Simulation summary

SiGeS4 [P1, no. 1]; DFT-r2SCAN; energy relative to the I-4 order 2.492 meV/atom